DFT results

According to rev-vdW-DF2, In2Se5 (No. 9) has a cell volume V (Z = 4) of 773.5 Å³.
According to r²SCAN+rVV10, NbV3Cr2Co2 (I4mm) (remark: doubtful) has a unit-cell volume (16 atoms) of 203.8 Å³ and a volume per atom of 12.74 Å³.
At the MACE-MPA-0 (machine-learned potential) level, ScGa3O6 (R3) shows a conventional cell volume (hexagonal axes) of 314.4 Å³, a number of atoms in the cell of 30 and a volume per atom of 10.48 Å³.
According to r²SCAN+rVV10, Pb2TeI2 (P-3m1) has a volume of the unit cell (Z = 1) of 196.1 Å³.
At the DFT-HSE06 level, Y2PS (C2/m) shows a unit cell volume of 174.8 Å³ and a number of formula units Z of 2.
According to DFT-HSE06, FeN (I4/mmm) has a unit cell volume of 38.12 Å³ and a number of atoms in the cell of 4.
According to DFT-r2SCAN, PbLa3 (No. 221) has a unit cell volume of 131.6 Å³, a number of atoms in the cell of 4 and a volume per atom of 32.89 Å³.
According to r²SCAN+rVV10, Al2NiMn (No. 123) has a unit cell volume (4 atoms) of 50.33 Å³.
According to r²SCAN+rVV10, Ag3AsSe4 (Pmn21) has a conventional cell volume of 393.4 Å³, a number of formula units Z of 2 and a volume per atom of 24.59 Å³.
According to DFT-r2SCAN, CsCl-type CsBr (Pm-3m) has a volume of the conventional unit cell (2 atoms) of 80.83 Å³.
At the SG4 level, TaNbPt2Pd8 (C2/m) shows a volume of the conventional unit cell of 358.4 Å³ and a number of formula units Z of 2.
At the SevenNet-l3i5 (machine-learned potential) level, Cr5Mo (No. 65) shows a cell volume (Z = 2) of 147.3 Å³.
According to DFT-r2SCAN, AgGe2Te3 (No. 12) has a unit cell volume of 740.2 Å³ and a number of formula units Z of 4.
According to r²SCAN+U+rVV10, FeZnO2 (No. 43) has a unit cell volume (32 atoms) of 383.0 Å³ and a volume per atom of 11.97 Å³.
At the r²SCAN+U level, CrMn5O8 (No. 12) shows a unit cell volume of 311.1 Å³ and a number of atoms in the cell of 28.
At the r²SCAN+rVV10 level, rock-salt ZrC (No. 225) shows a unit cell volume of 104.0 Å³ and a number of atoms in the cell of 8.
At the r²SCAN+D3(BJ)-ATM level, ordered CaZr0.5Ti0.5O3 (No. 12) shows a cell volume V of 241.0 Å³ and a number of atoms in the cell of 20.
At the DFT-HSE06 level, V3Cr2W7 (Immm) shows a unit cell volume (24 atoms) of 343.4 Å³ and a volume per atom of 14.31 Å³.
At the DFT-HSE06 level, SnSc5ZrAl (No. 38) shows a volume of the unit cell (Z = 2) of 356.4 Å³ and a volume per atom of 22.27 Å³.
According to DFT-PBEsol, SrSe (P63/mmc) has a conventional cell volume of 120.6 Å³ and a number of atoms in the cell of 4.
At the DFT-r2SCAN level, TiTaC (No. 156) shows a unit-cell volume of 40.23 Å³ and a number of atoms in the cell of 3.
According to PET-OMat-S+D3(BJ) (machine-learned potential), Si2TeS3 (Cm) has a unit cell volume of 321.9 Å³, a number of formula units Z of 2 and a volume per atom of 26.82 Å³.
According to MACE-MPA-0 (machine-learned potential), ZrCdAg2SSe3 (No. 38) has a unit cell volume (32 atoms) of 924.6 Å³.
According to DFT-r2SCAN, Nb2Ti3Hf (No. 12) has a cell volume V of 442.8 Å³ and a number of formula units Z of 4.